[Boltzmann equation in r²SCAN] Cu4S3Te (Pmn21) (remark: without scattering by electrons; metallic, and in good metals electrons carry most of the heat; the lattice part leaves out scattering by electrons, so may be too high): ratio of the best direction's lattice thermal conductivity to the worst's at 300 K by the Boltzmann equation in r2SCAN = 2.06, lattice thermal conductivity in its worst direction at 300 K by the Boltzmann equation in r2SCAN = 2.88 W/(m K), mean lattice thermal conductivity at 300 K by the Boltzmann equation in r2SCAN = 4.03 W/(m K)